| compound | space group | functional | result |
|---|---|---|---|
| Tl₂ReBr₂Cl₄ | #139 | r2SCAN+rVV10 | n(Tl 6s) per atom summed over filled states 2.0; barycentre of the filled part of the Tl 6s band referenced to the valence band edge Ev -3.87 eV; n(Tl 6p) per atom summed over filled states 0.7; n(Re 5d) per atom summed over filled states 5.0; barycentre of the filled part of the Re 5d band referenced to the valence band edge Ev -3.05 eV; n(Br 4p) per atom summed over filled states 5.3 |
| NbO₂ | #14 | r2SCAN | n(Nb 4d) per atom summed over filled states 2.8; barycentre of the filled part of the Nb 4d band referenced to the valence band edge Ev -4.97 eV; n(O 2p) per atom summed over filled states 4.8; barycentre of the filled part of the O 2p band referenced to the valence band edge Ev -5.45 eV |
| Ba₆La₂Co₄O₁₅ | #9 | r2SCAN+U | n(Co 3d) per atom summed over filled states 6.9; barycentre of the filled part of the Co 3d band referenced to the valence band edge Ev -4.43 eV; n(O 2p) per atom summed over filled states 5.2; barycentre of the filled part of the O 2p band referenced to the valence band edge Ev -2.14 eV |
| LaRh₃GeB | #63 | r2SCAN | n(Ge 4s) per atom summed over filled states 1.4; band center ε_4s − EF of occupied Ge states -9.40 eV; n(Ge 4p) per atom summed over filled states 2.7; band center ε_4p − EF of occupied Ge states -3.59 eV; n(B 2p) per atom summed over filled states 2.3; band center ε_2p − EF of occupied B states -4.61 eV |
| Nb₄AuZnC₂ | #187 | r2SCAN | n(Nb 4d) per atom summed over filled states 4.1; band center ε_4d − EF of occupied Nb states -3.01 eV; n(Au 5d) per atom summed over filled states 9.5; band center ε_5d − EF of occupied Au states -4.77 eV; n(Zn 3d) per atom summed over filled states 9.9; band center ε_3d − EF of occupied Zn states -6.86 eV |
| Nb2ZnIn | P4/mmm | r2SCAN | n(Nb 4d) per atom summed over filled states 4.4; band center ε_4d − EF of occupied Nb states -2.02 eV; n(Zn 3d) per atom summed over filled states 9.9; band center ε_3d − EF of occupied Zn states -7.45 eV; n(In 5s) per atom summed over filled states 1.1; band center ε_5s − EF of occupied In states -6.76 eV |
| half-Heusler HfIrAs | F-43m | r2SCAN | n(As 4p) per atom summed over filled states 3.7; band center ε_4p − EF of occupied As states -4.07 eV |
| Fr₂NbAt₆ | #139 | r2SCAN+rVV10 | n(Nb 4d) per atom summed over filled states 3.9; barycentre of the filled part of the Nb 4d band referenced to the valence band edge Ev -2.72 eV; n(At 6p) per atom summed over filled states 5.3; barycentre of the filled part of the At 6p band referenced to the valence band edge Ev -2.20 eV |
| Y₃PdZn₃Ge₂ | #189 | r2SCAN | n(Y 4d) per atom summed over filled states 2.3; band center ε_4d − EF of occupied Y states -2.38 eV; n(Pd 4d) per atom summed over filled states 9.4; band center ε_4d − EF of occupied Pd states -3.31 eV; n(Zn 3d) per atom summed over filled states 10; band center ε_3d − EF of occupied Zn states -7.30 eV |
| Cs₃Fe₂F₉ | #194 | r2SCAN+U | n(Cs 5p) per atom summed over filled states 6.0; barycentre of the filled part of the Cs 5p band referenced to the valence band edge Ev -4.74 eV; n(Fe 3d) per atom summed over filled states 5.5; barycentre of the filled part of the Fe 3d band referenced to the valence band edge Ev -4.78 eV; n(F 2p) per atom summed over filled states 5.7; barycentre of the filled part of the F 2p band referenced to the valence band edge Ev -1.83 eV |
| C₆H₃CsN₂O₆ | #2 | r2SCAN+rVV10 | n(Cs 5p) per atom summed over filled states 6.0; barycentre of the filled part of the Cs 5p band referenced to the valence band edge Ev -6.50 eV; n(C 2p) per atom summed over filled states 2.6; barycentre of the filled part of the C 2p band referenced to the valence band edge Ev -5.47 eV; n(O 2p) per atom summed over filled states 4.5; barycentre of the filled part of the O 2p band referenced to the valence band edge Ev -3.99 eV |
| Y₆Ag₂Ge | #189 | r2SCAN | n(Ge 4p) per atom summed over filled states 3.3; band center ε_4p − EF of occupied Ge states -2.28 eV |
| MgPd₇Sb₂As₂ | #139 | r2SCAN | n(As 4s) per atom summed over filled states 1.7; band center ε_4s − EF of occupied As states -11.31 eV; n(As 4p) per atom summed over filled states 3.4; band center ε_4p − EF of occupied As states -3.64 eV |
| C9H8N4 | P42/n | r2SCAN+rVV10 | n(C 2p) per atom summed over filled states 2.6; barycentre of the filled part of the C 2p band referenced to the valence band edge Ev -3.02 eV; n(H 1s) per atom summed over filled states 0.7; barycentre of the filled part of the H 1s band referenced to the valence band edge Ev -4.02 eV; n(N 2p) per atom summed over filled states 3.2; barycentre of the filled part of the N 2p band referenced to the valence band edge Ev -2.88 eV |
| Ca₂Cu₃Ge | #194 | r2SCAN | n(Cu 3d) per atom summed over filled states 9.8; band center ε_3d − EF of occupied Cu states -3.11 eV; n(Ge 4s) per atom summed over filled states 1.7; band center ε_4s − EF of occupied Ge states -8.70 eV; n(Ge 4p) per atom summed over filled states 4.0; band center ε_4p − EF of occupied Ge states -2.83 eV |
| Ag₅Au₁₂Ga₂ | #12 | r2SCAN | n(Ag 4d) per atom summed over filled states 9.9; band center ε_4d − EF of occupied Ag states -4.54 eV; n(Au 5d) per atom summed over filled states 9.7; band center ε_5d − EF of occupied Au states -4.54 eV; n(Ga 4s) per atom summed over filled states 1.4; band center ε_4s − EF of occupied Ga states -7.11 eV |
| RuSi₂ | #64 | r2SCAN | n(Ru 4d) per atom summed over filled states 7.5; barycentre of the filled part of the Ru 4d band referenced to the valence band edge Ev -3.45 eV; n(Si 3p) per atom summed over filled states 2.6; barycentre of the filled part of the Si 3p band referenced to the valence band edge Ev -4.96 eV |
| RbPb₂NpCl₈ | #10 | r2SCAN+U | n(Rb 4p) per atom summed over filled states 6.0; barycentre of the filled part of the Rb 4p band referenced to the valence band edge Ev -10.08 eV; n(Pb 6s) per atom summed over filled states 2.0; barycentre of the filled part of the Pb 6s band referenced to the valence band edge Ev -7.28 eV; n(Pb 6p) per atom summed over filled states 1.2; n(Np 6d) per atom summed over filled states 1.6 |
| Ta₄C₃ | #160 | r2SCAN | n(Ta 5d) per atom summed over filled states 3.8; band center ε_5d − EF of occupied Ta states -3.92 eV; n(C 2p) per atom summed over filled states 3.3; band center ε_2p − EF of occupied C states -4.86 eV |
| TiPd5Al2 | I4/mmm | r2SCAN | n(Ti 3d) per atom summed over filled states 2.6; band center ε_3d − EF of occupied Ti states -2.64 eV; n(Pd 4d) per atom summed over filled states 9.3; band center ε_4d − EF of occupied Pd states -3.88 eV; n(Al 3p) per atom summed over filled states 2.2; band center ε_3p − EF of occupied Al states -4.46 eV |
| K₂Cu₅Te₅ | #63 | r2SCAN+rVV10 | n(Te 5p) per atom summed over filled states 4.7; band center ε_5p − EF of occupied Te states -3.14 eV |
| MgRu₂Sn₂ | #127 | r2SCAN | n(Ru 4d) per atom summed over filled states 7.8; band center ε_4d − EF of occupied Ru states -2.21 eV; n(Sn 5s) per atom summed over filled states 1.3; band center ε_5s − EF of occupied Sn states -8.42 eV; n(Sn 5p) per atom summed over filled states 2.8; band center ε_5p − EF of occupied Sn states -3.86 eV |
| Zr2MoZn | P4/mmm | r2SCAN | n(Zr 4d) per atom summed over filled states 3.2; band center ε_4d − EF of occupied Zr states -1.64 eV; n(Mo 4d) per atom summed over filled states 5.5; band center ε_4d − EF of occupied Mo states -1.52 eV; n(Zn 3d) per atom summed over filled states 9.9; band center ε_3d − EF of occupied Zn states -7.15 eV |
| La₃Ni₈Zn₃ | #71 | r2SCAN | n(La 5d) per atom summed over filled states 2.5; band center ε_5d − EF of occupied La states -2.63 eV; n(La 4f) per atom summed over filled states 0.2; band center ε_4f − EF of occupied La states -1.78 eV; n(Ni 3d) per atom summed over filled states 8.9; band center ε_3d − EF of occupied Ni states -1.83 eV |
| AgTi2(PO4)3 | R-3c | r2SCAN | n(Ag 4d) per atom summed over filled states 9.9; barycentre of the filled part of the Ag 4d band referenced to the valence band edge Ev -0.95 eV; n(Ti 3d) per atom summed over filled states 1.9; barycentre of the filled part of the Ti 3d band referenced to the valence band edge Ev -4.80 eV; n(P 3p) per atom summed over filled states 1.0; barycentre of the filled part of the P 3p band referenced to the valence band edge Ev -6.02 eV |
| Ba₃Zn₂Ge₄ | #12 | r2SCAN | n(Ge 4p) per atom summed over filled states 3.7; band center ε_4p − EF of occupied Ge states -2.36 eV |
| Y₂Ni₂Pt₅Al | #127 | r2SCAN | n(Al 3p) per atom summed over filled states 2.2; band center ε_3p − EF of occupied Al states -3.61 eV |
| Ba₂RhCuN | #123 | r2SCAN+rVV10 | n(N 2p) per atom summed over filled states 4.2; band center ε_2p − EF of occupied N states -4.00 eV |
| L12 YAl3 | Pm-3m | r2SCAN | n(Y 4d) per atom summed over filled states 2.7; band center ε_4d − EF of occupied Y states -2.48 eV; n(Al 3p) per atom summed over filled states 2.0; band center ε_3p − EF of occupied Al states -3.22 eV |
| Sr₂BiF₂ | #139 | r2SCAN | n(Bi 6s) per atom summed over filled states 1.9; band center ε_6s − EF of occupied Bi states -10.35 eV; n(Bi 6p) per atom summed over filled states 4.4; band center ε_6p − EF of occupied Bi states -1.69 eV; n(F 2p) per atom summed over filled states 5.8; band center ε_2p − EF of occupied F states -6.81 eV |
| La4MgGa | Pm | r2SCAN | n(Ga 4p) per atom summed over filled states 2.0; band center ε_4p − EF of occupied Ga states -1.44 eV |
| Pd₆Cu₅Ga | #65 | r2SCAN | n(Ga 4p) per atom summed over filled states 2.2; band center ε_4p − EF of occupied Ga states -4.14 eV |